DFT results

ThIr2Si2 (P4/nmm) by r²SCAN → D(E_F) 0.53 per eV per atom
CaLaPtAu (Amm2) by r²SCAN → D(E_F) 0.63 per eV per atom
Sr3Cu2O7 (I4/mmm) by r²SCAN → D(E_F) 0.37 per eV per atom
Y3Rh3Zn (Cmcm) by r²SCAN → D(E_F) 0.60 per eV per atom
SrNi2P4 (Fddd) by r²SCAN → D(E_F) 0.34 per eV per atom
BaCuIn (Pnma) by r²SCAN → D(E_F) 0.19 per eV per atom
Hf5TaC4 (C2/m) by r²SCAN → D(E_F) 0.50 per eV per atom
Y4NiPd3 (Pmm2) by r²SCAN → D(E_F) 0.65 per eV per atom
Cu9Zn2Ga (P4/mmm) by r²SCAN → D(E_F) 0.27 per eV per atom
Sc12Co6Ge (Im-3) by r²SCAN → D(E_F) 0.41 per eV per atom
Ca9Sn3N2 (P-3m1) by r²SCAN → D(E_F) 0.47 per eV per atom
La2VAgN (P4/mmm) by r²SCAN → D(E_F) 0.48 per eV per atom